First-principles data

Q: What does DFT-HSE06 give for tetragonal ordered BiSb$_2$O$_4$Br$_{0.5}$Cl$_{0.5}$ [I4/mmm]?
A: The calculated band-gap energy is 1.50 eV.

Task: estimate the HISS result for cubic Ba$_2$IrO$_6$ [Fm$\bar{3}$m] (+3% equibiaxial strain in (110)) (remark: doubtful: the cell isn't fully relaxed).
Answer: calculated band-gap energy 0.00 eV

Task: estimate the DFT-HSE06 result for C15H15ClCuN3 [Cmc21].
Answer: calculated band-gap energy 3.32 eV

Q: What does r²SCAN+U give for orthorhombic RaSrCu$_3$AmO$_7$ [Pmm2]?
A: The calculated band-gap energy is 0.00 eV.

Task: estimate the DFT-r2SCAN result for tetragonal ZrCu$_6$Al [P4/mmm].
Answer: calculated band-gap energy 0.00 eV

Q: What does r²SCAN+U give for rhombohedral TlNi$_2$GeVO$_7$ [R$\bar{3}$]?
A: The calculated band-gap energy is 3.03 eV.

Q: What does DFT-HSE06 give for tetragonal USnO [P4/nmm]?
A: The calculated band-gap energy is 0.00 eV.

Q: What does HSE12 give for triclinic NaAlSnTeSe$_3$ [P1]?
A: The calculated band-gap energy is 2.98 eV.

Task: estimate the DFT-PBEsol result for monoclinic MgMnMo$_2$O$_8$ [P2] (+0.5% equibiaxial strain in (010)).
Answer: calculated band-gap energy 0.41 eV

Task: estimate the DFT-r2SCAN result for tetragonal Fe$_4$PdPt$_{15}$ [P4/mmm].
Answer: calculated band-gap energy 0.00 eV

Q: What does DFT-HSE06 give for pyrochlore lutetium dititanate?
A: The calculated band-gap energy is 4.30 eV.

Q: What does DFT-PBEsol give for orthorhombic Co$_2$Pt [Cmcm] (90° spiral spin structure)?
A: The calculated band-gap energy is 0.00 eV.